First-principles data

TiVSiGe (Cmm2), on the lattice of TiNbSiGe; DFT-PBEsol; density of states within about 0.2 eV of the Fermi energy: 0.705 states/eV per atom; average electron speed at the Fermi level: 2.876 10⁵ m/s; direction-averaged ωp: 4.029 eV; bulk resistivity × MFP, directional mean: 11.54 10⁻¹⁶ Ω m²
NbVCN (R3m); DFT-PBE; density of states within about 0.2 eV of the Fermi energy: 0.425 states/eV per atom; average electron speed at the Fermi level: 4.631 10⁵ m/s